[DFT-r2SCAN] TiAu3 (No. 59): optical reflectivity at a wavelength of 589 nm = 46.06 %
[DFT-r2SCAN] mercury(II) sulfide (HgS) (No. 160): optical reflectivity at a wavelength of 589 nm = 25.71 %, n at 589 nm = 2.903, extinction coefficient at 589 nm = 0.632, n at 193 nm = 2.082, extinction coefficient at 193 nm = 1.360; vs experiment: HgS (cinnabar): refractive index 2.905 (at 589 nm, birefringent crystal)
[DFT-PBEsol] NbMo2CrN4 (No. 156): optical reflectivity at a wavelength of 589 nm = 57.07 %, n at 589 nm = 2.714, extinction coefficient at 589 nm = 3.390, n at 193 nm = 2.240, extinction coefficient at 193 nm = 1.771
[DFT-PBEsol] Ti6Al2O (No. 164), at 3 GPa: optical reflectivity at a wavelength of 589 nm = 55.78 %, n at 589 nm = 3.149, extinction coefficient at 589 nm = 3.357, n at 193 nm = 1.496, extinction coefficient at 193 nm = 1.915